Calculated properties

According to r²SCAN, Al$_{2}$Co$_{2}$Ti (I4/mmm) (at 4 gigapascals) (remark: doubtful) has a lowest optical phonon at the zone centre (negative if imaginary) of 172.6 cm⁻¹.

According to HSE06+D3(BJ), BiSbAlS$_{4}$I (Cm) has a lowest optical phonon at the zone centre (negative if imaginary) of 52.63 cm⁻¹.

At the PBEsol level, AgMg$_{2}$Sb (Fm$\bar{3}$m) shows a lowest optical phonon at the zone centre (negative if imaginary) of 65.31 cm⁻¹.

At the vdW-DF3-opt2 level, hcp Ru (P63/mmc) (+3% uniaxial strain along [11-20]) shows a lowest optical phonon at the zone centre (negative if imaginary) of 190.5 cm⁻¹.

At the SevenNet-l3i5 (machine-learned potential) level, B3 BeSe (+2.4% biaxial strain in (111), no Poisson relaxation) shows a lowest optical phonon at the zone centre (negative if imaginary) of 429.5 cm⁻¹.

According to r²SCAN, MoCoRh5Al (Pmmm) has a lowest optical phonon at the zone centre (negative if imaginary) of 121.5 cm⁻¹.

At the PBEsol level, W$_{2}$Cr (C2/m) shows a lowest optical phonon at the zone centre (negative if imaginary) of 122.1 cm⁻¹.

At the MACE-MPA-0 (machine-learned potential) level, Zn$_{3}$Ba$_{2}$ (R$\bar{3}$m) shows a lowest optical phonon at the zone centre (negative if imaginary) of 54.11 cm⁻¹.

At the r²SCAN level, Zn$_{4}$CdS$_{3}$Te$_{2}$ (R3m) shows a lowest optical phonon at the zone centre (negative if imaginary) of 28.53 cm⁻¹.

At the PBEsol level, C40 CrSi$_{2}$ shows a lowest optical phonon at the zone centre (negative if imaginary) of 205.4 cm⁻¹.

At the SevenNet-0 (machine-learned potential) level, Co$_{2}$ScYMg (I$\bar{4}$m2) shows a lowest optical phonon at the zone centre (negative if imaginary) of 102.0 cm⁻¹.

According to PBEsol, CdPb$_{3}$S$_{2}$Se$_{2}$ (R3m) (shear strain of +1.2% between the [11$\bar{2}$0] and [1$\bar{1}$00] directions) has a lowest optical phonon at the zone centre (negative if imaginary) of 40.03 cm⁻¹.

At the r²SCAN level, RbKBr2F2 (Cmcm) (-1.5% biaxial strain in the (100) plane) shows a lowest optical phonon at the zone centre (negative if imaginary) of 43.39 cm⁻¹, a mean electronic relative permittivity of 2.713 and a long-wavelength refractive index (mean over directions) of 1.647.

At the HSE12s level, TaV3P2 (I4mm) shows a lowest optical phonon at the zone centre (negative if imaginary) of 134.9 cm⁻¹.

At the LDA level, Cu$_{3}$Au$_{2}$ (I4/mmm) (at 3 gigapascals) shows a lowest optical phonon at the zone centre (negative if imaginary) of 97.60 cm⁻¹.

According to PET-OMat-S (machine-learned potential), GaLiSe$_{2}$ (P3m1) has a lowest optical phonon at the zone centre (negative if imaginary) of 50.59 cm⁻¹.

At the r²SCAN+D3(BJ) level, GaInO$_{3}$ (Cmc2$_{1}$) (under uniaxial strain of +0.75% in the [100] direction) shows a lowest optical phonon at the zone centre (negative if imaginary) of 74.75 cm⁻¹.

At the PBEsol level, YAg$_{2}$KCl$_{6}$ (R$\bar{3}$) shows a lowest optical phonon at the zone centre (negative if imaginary) of 31.17 cm⁻¹, a mean electronic relative permittivity of 3.014, a long-wavelength refractive index (mean over directions) of 1.736 and a birefringence (extraordinary less ordinary index) of -0.212.

At the LDA level, AlCuIrNb (F$\bar{4}$3m) shows a lowest optical phonon at the zone centre (negative if imaginary) of 98.39 cm⁻¹.

At the r²SCAN level, HfZnNa$_{2}$SeS$_{3}$ (Cm) shows a lowest optical phonon at the zone centre (negative if imaginary) of 66.83 cm⁻¹, a mean electronic relative permittivity of 4.108 and a long-wavelength refractive index (mean over directions) of 2.027.

At the PBEsol level, Mo$_{6}$SiAs (Pm$\bar{3}$) shows a lowest optical phonon at the zone centre (negative if imaginary) of 127.0 cm⁻¹, an electron-phonon coupling constant λ of 0.498 and an electrons' mean free path at 300 K of 6.162 nm.

According to vdW-DF3-opt1, PdTa$_{2}$ (Fmmm) has a lowest optical phonon at the zone centre (negative if imaginary) of 85.11 cm⁻¹.

At the r²SCAN level, AlAg$_{5}$ (P4/mmm) (at 6 gigapascals) shows a lowest optical phonon at the zone centre (negative if imaginary) of 62.57 cm⁻¹.

According to PET-OMat-S (machine-learned potential), SnSi$_{6}$C (P3m1) has a lowest optical phonon at the zone centre (negative if imaginary) of 64.21 cm⁻¹.

According to PET-MAD-S 1.6 (machine-learned potential), AlGa$_{3}$In$_{3}$As$_{7}$ (R3m) has a lowest optical phonon at the zone centre (negative if imaginary) of 28.49 cm⁻¹, a mean lattice thermal conductivity at 300 K of 15.70 W/(m K), a lattice thermal conductivity across the c axis at 300 K of 17.57 W/(m K), a lattice thermal conductivity along the c axis at 300 K of 11.97 W/(m K) and a mean lattice thermal conductivity at 300 K with a single isotope of each element of 15.80 W/(m K).

According to PET-OMAD-S (machine-learned potential), Ga$_{5}$In$_{2}$N$_{6}$Sb (R3m) has a lowest optical phonon at the zone centre (negative if imaginary) of 17.40 cm⁻¹.

At the HSE06 level, HfRb$_{2}$F$_{4}$Cl$_{2}$ (C2/m) shows a lowest optical phonon at the zone centre (negative if imaginary) of 36.10 cm⁻¹.

According to PBEsol, Ga$_{5}$In$_{2}$P$_{7}$ (R3m) has a lowest optical phonon at the zone centre (negative if imaginary) of 37.24 cm⁻¹.

According to PET-MAD-S 1.6 (machine-learned potential), CsBrI$_{2}$ (R$\bar{3}$m) has a lowest optical phonon at the zone centre (negative if imaginary) of 40.34 cm⁻¹.

According to HSE06, Mg2Hg2ZnS5 (R3m) has a lowest optical phonon at the zone centre (negative if imaginary) of 24.27 cm⁻¹.

According to r²SCAN, NaLiAl2Te4 (I-4) has a lowest optical phonon at the zone centre (negative if imaginary) of 44.96 cm⁻¹, a mean electronic relative permittivity of 5.295, a long-wavelength refractive index (mean over directions) of 2.301 and a birefringence (extraordinary less ordinary index) of 0.034.

At the PET-OMat-S (machine-learned potential) level, RhPdNi2Si2 (P4mm) shows a lowest optical phonon at the zone centre (negative if imaginary) of 131.3 cm⁻¹.